Computed values

When indium ruthenium oxide (InRuO$_4$) in #14 is calculated with r2SCAN meta-GGA, the Cv (T = 50 K) is 15.0 J/(mol K), the Cv (T = 100 K) is 44.4 J/(mol K), the Cv (T = 200 K) is 88.8 J/(mol K), the Cv (T = 298 K) is 113.4 J/(mol K), the Cv (T = 600 K) is 138.6 J/(mol K) and the Cv (T = 1000 K) is 145.2 J/(mol K).
When Ba$_2$SiO$_4$ in #11 is calculated with r2SCAN meta-GGA, the Cv (T = 50 K) is 38.5 J/(mol K), the Cv (T = 100 K) is 74.9 J/(mol K), the Cv (T = 200 K) is 112.0 J/(mol K), the Cv (T = 298 K) is 133.0 J/(mol K), the Cv (T = 600 K) is 159.6 J/(mol K) and the Cv (T = 1000 K) is 168.7 J/(mol K). Measurements on Ba2SiO4 (Pnma) find a heat capacity of 134.7 J/(mol K) (296.34 K).